Computed values

formula; symmetry; case; method; remark; result
Ti4AlCN2; #194; -; r2SCAN; -; "Ti 3d partial density of states at the Fermi level per eV per Ti atom 0.71; Al 3p partial density of states at the Fermi level per eV per Al atom 0.079; C 2p partial density of states at the Fermi level per eV per C atom 0.19; N 2p partial density of states at the Fermi level per eV per N atom 0.087"
Co-Pt-Cu compound Co2Pt3Cu; #123; -; r2SCAN; -; "imaginary part of the dielectric constant due to interband transitions at 0.5 eV 47; imaginary part of the dielectric constant due to interband transitions at 0.75 eV 54; imaginary part of the dielectric constant due to interband transitions at 1 eV 40; imaginary part of the dielectric constant due to interband transitions at 1.25 eV 35; imaginary part of the dielectric constant due to interband transitions at 1.5 eV 36; imaginary part of the dielectric constant due to interband transitions at 2 eV 26"
BeCdSi2As4; #82; -; r2SCAN; signs depend on the cell's orientation; "EO coefficient r63 2.11 pm/V; EO coefficient r41 2.02 pm/V; EO coefficient r51 0.24 pm/V; EO coefficient r13 0.23 pm/V"
Rb8CmO6; #2; -; r2SCAN+rVV10; -; "effective DOS Nv (T = 300 K) 8e+20 cm^-3; energy offset ΔE to the next same-spin valence band 0.00 eV; separation of the valence-band edges of the two spin channels 0.57 eV"
SnF4 (stannic fluoride); #139; Sn-site Ga; r2SCAN+rVV10 with HSE06 band edges; further charges may be stable; "acceptor level (0/−) above Ev 2.84 eV; acceptor level (0/−) below Ec 2.84 eV"
Mo on top of BP(001); -; -; r2SCAN; -; energy per unit interface area 1.15 J/m²
AgCuAl2S4; I-42m; at 300 K; r2SCAN; -; "median group velocity of heat-carrying phonons along the direction of highest thermal conductivity 2.3 km/s; median lifetime of phonons carrying heat along the best-conducting direction 4.2 ps"
Sr4CaF10; I4/m; at 300 K; r2SCAN; -; "intragrain lattice thermal conductivity along a for a grain size of 100 nm 3.6 W/(m·K); κL ∥ b (within one 100 nm grain) 3.6 W/(m·K); grain-interior phonon thermal conductivity parallel to c at 100 nm grain size 3.9 W/(m·K)"
Sr2(CN2)F2; #164; conduction electrons; HSE06+SOC; -; "(PF/τ)_max (300 K) 3.4 ×10¹⁰ W/(m K² s); (PF/τ)_max (600 K) 9.3 ×10¹⁰ W/(m K² s); (PF/τ)_max (900 K) 16 ×10¹⁰ W/(m K² s)"
K2SnCl4·H2O; #62; -; r2SCAN shifted to the HSE06 gap; -; "refractive index in the long-wavelength limit 1.76; optical permittivity ε_opt 3.10; refractive index n (λ = 589 nm) 1.80; double refraction at long wavelengths 0.051; double refraction for 589 nm light 0.062; Abbe number 24"
MgGa2Se2S2; R-3m; Zn on Ga's site, in the growth that favours it most; r2SCAN+rVV10 with HSE06 band edges; -; midgap formation energy 0.31 eV
K2PbO3 (potassium metaplumbate); #193; -; r2SCAN; -; "K phonon band center 154 cm-1; Pb phonon band center 125 cm-1; O phonon band center 345 cm-1"
ordered Sr0.75Ca0.25Ir2; #160; -; r2SCAN; -; atomic volume 19 Å³ per atom
luzonite-type In0.25Ga0.75N; -; -; r2SCAN; -; "E above hull 55 meV per atom; cohesive energy 4.22 eV atom⁻¹; calculated density 6.39 g cm⁻³"
cesium sodium scandium fluoride (Cs3Na2ScF9); #164; -; r2SCAN; -; "average Bader volume of Cs 31.7 Å^3; average Bader volume of Na 8.1 Å^3; average Bader volume of Sc 8.1 Å^3; average Bader volume of F 15.8 Å^3"
tetragonal zirconia-structured HfO2(001) covered by Ag(111); -; -; r2SCAN+rVV10; -; interfacial spacing d 2.41 Å
Mn-Co-Zn compound MnCo3Zn; #63; -; r2SCAN; -; "net magnetization 1.61 T; spin polarization of the density of states at the Fermi level -47 %"
calcium indium fluoride (CaIn2F4); #139; -; rev-vdW-DF2; -; "E_exf 20.4 meV/Å^2; IP of the freestanding monolayer 5.32 eV; areal magnetization of an isolated monolayer 0 μB per nm²; calculated smallest direct bandgap minus fundamental bandgap of an isolated layer 0.69 eV; calculated Eg(monolayer) − Eg(bulk) 0.73 eV"
CdMg2S2Se; R3m; at 8 GPa; r2SCAN; -; lowest optical-branch frequency at the BZ center (negative for an imaginary mode) 27.32 cm-1
CaTi2Rh2; I4/mmm; -; r2SCAN; -; atomic volume 19 Å³ per atom
ordered Ga0.5Al0.5P; #156; (0001) plane strained biaxially by +2%; PBEsol; doubtful; "mean electronic dielectric constant ε∞ 9.607; static refractive index n(0) averaged over directions 3.100"
V-Co-Rh-Zn compound VCoRhZn; #216; -; r2SCAN+SOC; -; "local orbital moment on Co for spin quantisation along the c axis 0.046 Bohr magnetons; orbital contribution to the Co magnetic moment with spins oriented along the a axis 0.044 Bohr magnetons; orbital contribution to the Rh magnetic moment with spins oriented along the a axis 0.006 Bohr magnetons"
CuNi2Co3S8; R3m; -; r2SCAN; -; heat of formation -0.5 eV atom⁻¹
Ca2Mg4Zn; R-3m; (0001) surface, 14.8 Å film; PBEsol+D3(BJ); -; N(E) within ~0.2 eV of EF 0.728 states/eV per atom
L12 Pt3Pb; -; -; r2SCAN; -; calculated band-gap energy (incl. SOC) 0.00 eV
Sr2Ta2O7; Cmcm; -; G0W0 from r2SCAN, before the exciton; -; calculated fundamental gap from G0W0 without electron–hole interaction 5.12 eV
zirconium ruthenium indium silicide (Zr2Ru5InSi2); #127; -; r2SCAN; -; "reflectivity for light of wavelength 450 nm 52 %; reflectivity for light of wavelength 550 nm 51 %; reflectivity for light of wavelength 633 nm 52 %; reflectivity for light of wavelength 650 nm 52 %"
MgCr2S4 (magnesium thiochromite); #227; -; r2SCAN; -; cV(298 K) 0.593 kJ/(kg K)
PdAs2; C2/c; at 300 K; r2SCAN; -; "lattice thermal conductivity 21 W/(m·K); isotopically pure lattice thermal conductivity 22 W/(m·K); lattice thermal conductivity κL for 100 nm grains 9.8 W/(m·K); phononic thermal diffusivity 11 mm²/s; isochoric volumetric heat capacity 1.94 MJ/(m³ K); heat-capacity-weighted anharmonic phonon linewidth as a percentage of frequency 0.43"
Pt-Rh-Ga compound Pt2RhGa; #69; -; r2SCAN; -; DOS at EF with SOC 0.66 per eV per atom
MnFe3Ga; P21/m; -; r2SCAN; -; net magnetization 2.2 μ_B/atom
ε-GaSe(0001)/orthorhombic K2Se3(110) interface; -; -; r2SCAN+rVV10; -; "ideal work of separation (W_sep) 0.212 J/m²; shortest film–substrate distance 3.29 Å; interfacial dipole 0.218 eV"